Simulation summary

| Formula | Space group | System | Theory | Remark | Result |
|---|---|---|---|---|---|
| ZnCd$_{4}$Te$_{5}$ | R3m | Al replacing Zn | r2SCAN+rVV10 with HSE06 band edges | - | (0/1+) charge transition level above the VBM 1.56 eV; (0/1+) charge transition level below the CBM 0.01 eV |
| ZnIn2Se2S2 | P1 | N on Se's site, site 1a at 0.13 0.64 0.73, in the growth that favours it most | r2SCAN+rVV10 with HSE06 band edges | - | formation energy with the Fermi level at midgap 3.05 eV |
| Ni$_{3}$Tl$_{2}$F$_{8}$ | C2/m | - | r2SCAN+U | - | in-plane conduction-band effective mass 0.97 m₀; n-type DOS effective mass 2.0 m₀; effective density of states at the conduction band edge at 300 K 7.2e+19 cm^-3; energy of the next same-spin conduction band above the lowest conduction band 0.00 eV; energy separation to the opposite-spin conduction band minimum 0.27 eV; effective mass of a hole (m*$_{h}$) 3.1 m₀ |
| VSiP | P4/nmm | - | HSE06 | - | formation enthalpy -0.61 eV/atom |
| AgPN$_{2}$ | I$\bar{4}$2d | - | HSE06 | - | theoretical bandgap 3.42 eV |
| ScVO2Br2 | Pmm2 | - | r2SCAN+U+rVV10 | - | electron effective mass along [100] 2.4 m₀; electron mass parallel to the b-axis 2.6 m₀ |
| VB on InGaAs2(001) | - | - | r2SCAN | - | areal energy density of the interface 2.04 J/m2 |
| platinum disulfide | R$\bar{3}$m | Cl replacing S | r2SCAN+rVV10 with HSE06 band edges | - | (0/1+) charge transition level above the VBM 1.12 eV; (0/1+) charge transition level below the CBM 0.64 eV |
| K$_{3}$B$_{6}$O$_{10}$Br | R3m | Be replacing B, 9b position, fractional coordinates 0.25, 0.75, 0.34, optimal growth conditions for forming the defect | r2SCAN with HSE06 band edges | further charges may be stable | formation energy with the Fermi level at midgap -0.50 eV |
| CaLiSi$_{2}$ | Pnma | (001) face, top layer Si, then Ca | r2SCAN | - | surface formation energy 0.79 J/m2 |
| TiAg$_{2}$NaF$_{7}$ | Cm | - | HSE06 | doubtful: it includes the strain energy of another functional's geometry | energy of mixing ΔE$_{mix}$ (reference states: Ag$_{3}$TiF$_{7}$ and Na$_{3}$TiF$_{7}$, both in space group R3m) -5.599 meV/atom |
| CrKP$_{2}$Se$_{7}$ | C2 | - | r2SCAN+rVV10 | - | effective mass of holes in the [101] direction 0.73 m₀; hole mass m$_{h}$ at 19 degrees from [10$\bar{1}$] 9.7 m₀; hole mass along the b-axis 24 m₀ |
| TaBO4 | I41/amd | at 300 K | r2SCAN | - | lattice thermal conductivity κ$_{L}$ of an individual 100 nm crystallite along the a axis 18 W/mK; lattice thermal conductivity κ$_{L}$ of an individual 100 nm crystallite along the b axis 18 W/mK; intragranular κ$_{lat}$ along the c axis (grain size 100 nm) 19 W/mK |
| MoSiN$_{4}$ | P$\bar{6}$m2 | - | r2SCAN | - | total magnetic moment per atom 0.00 μB/atom |
| Bi$_{2}$Sr$_{2}$RbCs | P4mm | - | r2SCAN + SOC | - | hole-band spin splitting 0.00 meV; conduction-electron spin splitting 0.00 meV; conduction-band spin-splitting coefficient α 0.21 eV Å |
| a-AlMgO (atomic ratio Al:Mg:O = 28.6:14.3:57.1) | - | C replacing O | HSE06 | this method missed its lab check; a learned potential made the glass | standard deviation of the site distribution of vertical levels for the +2 to +1 transition, referenced to the valence band top 0.33 eV; standard deviation of the site distribution of vertical levels for the +1 to +2 transition, referenced to the valence band top 0.44 eV; standard deviation of the site distribution of vertical levels for the +1 to 0 transition, referenced to the valence band top 0.50 eV; standard deviation of the site distribution of vertical levels for the 0 to +1 transition, referenced to the valence band top 0.47 eV; standard deviation of the site distribution of vertical levels for the -1 to 0 transition, referenced to the valence band top 0.48 eV; standard deviation of the site distribution of vertical levels for the -2 to -1 transition, referenced to the valence band top 0.16 eV |
| ScInTe2 | P-3m1 | - | WC | - | K$_{0}$ 38 GPa |
| Mg$_{4}$B$_{6}$O$_{12}$Se | I$\bar{4}$3m | - | r2SCAN | - | phonon cut-off frequency ν$_{max}$ 1163 cm^-1; maximum ω$_{LO}$(Γ) 1145 cm^-1; phonon band center 585 cm^-1; equivalent Debye temperature for the first phonon frequency moment 1123 K; maximum phonon gap width Δω$_{max}$ 27 cm^-1; vibrational energy at 0 K 108.9 meV/atom |
| CuCo$_{3}$Zr$_{4}$ | Pmm2 | - | r2SCAN | - | Zr 4d PDOS at E$_{F}$ (states/eV/Zr atom) 0.91; Co 3d PDOS at E$_{F}$ (states/eV/Co atom) 0.44; Cu 3d PDOS at E$_{F}$ (states/eV/Cu atom) 0.084 |
| SnZnTi$_{2}$ | P4/mmm | same cell size and shape as Ti$_{2}$ZnAl | rMS-RPBEl | - | density of states within about 0.2 eV of the Fermi energy 0.800 states/eV per atom; mean carrier speed at the Fermi energy 3.225 10⁵ m/s |
| MgAlF5·2H2O | Imma | - | r2SCAN | - | specific heat at constant volume at 298 K 1.15 J/(g K) |
| WYSr$_{2}$O$_{6}$ | C2/m | - | r2SCAN+U | - | mean atomic volume 14.0 Å^3/atom |
| Ba$_{3}$Te$_{2}$O$_{9}$ | R$\bar{3}$c | - | r2SCAN | - | 1D u$_{rms}$(Ba) at 0 K 0.041 angstrom; 1D u$_{rms}$(Te) at 0 K 0.033 angstrom; 1D u$_{rms}$(O) at 0 K 0.061 angstrom |
| ZnBeS$_{2}$ | Pmn2$_{1}$ | - | PBEsol | - | ⟨ε$_{∞}$⟩ 5.766; directionally averaged long-wavelength refractive index 2.401 |